First-principles data

[HSE06 hybrid DFT] SnRb4SiSe6 (P1): computed min. direct gap = 2.79 eV, computed band gap including spin-orbit coupling = 2.77 eV, computed lowest direct bandgap including spin-orbit interaction = 2.78 eV